Computed values

r2SCAN+rVV10 predicts that HgCdTe2 (space group Cm) has a bulk modulus B of 43 GPa.
DFT (r2SCAN) gives Ta2PtBe2 (space group P4/mbm) a bulk modulus B of 226 GPa.
DFT (r2SCAN) gives CaAu$_{12}$ (space group I4/mmm, no. 139) a bulk modulus B of 124 GPa.
DFT (r2SCAN) gives Zr$_2$CoRhBi$_2$ (space group Pm, no. 6) a bulk modulus B of 132 GPa.
DFT (r2SCAN) predicts that ZrIr$_5$ (space group Cmmm, no. 65) has a bulk modulus B of 309 GPa.
PET-OMAD-S (machine-learned potential) gives CdPb5Se3Te3 (space group P3m1) a bulk modulus B of 36 GPa.
DFT (r2SCAN) predicts that Sr$_2$Pd$_4$Sn$_3$ (space group P$\bar{6}$2m, no. 189) has a bulk modulus B of 74 GPa.
DFT (r2SCAN) gives Hf$_2$Pd$_2$Cu$_2$InAl (space group P$\bar{4}$m2, no. 115) a bulk modulus B of 153 GPa.
r2SCAN+rVV10 gives C$_6$H$_9$AsO$_6$ (space group R3c, no. 161) a bulk modulus B of 12 GPa.
DFT (r2SCAN) gives Y$_2$ScHfN$_4$ (space group P2/m, no. 10) a bulk modulus B of 206 GPa.
HSE06+D3 predicts that wurtzite CdSe has a bulk modulus B of 56 GPa. As measured, CdSe (P63mc) has a bulk modulus of 54 GPa (polycrystal, 298 K).
DFT (r2SCAN) gives PtAlSbO$_6$ (space group P4$_2$nm, no. 102) a bulk modulus B of 238 GPa.
DFT (r2SCAN) predicts that NaCuSe (space group P4/nmm, no. 129) has a bulk modulus B of 46 GPa.
DFT (PBEsol) predicts that Ta2NbCoP2S2 (space group R3m) has a bulk modulus B of 192 GPa.
DFT (r2SCAN) gives Er$_2$Mo$_2$C$_3$ (space group C2/m, no. 12) a bulk modulus B of 172 GPa.
r2SCAN+U predicts that Co$_2$OF$_3$ (space group Imma, no. 74) has a bulk modulus B of 129 GPa.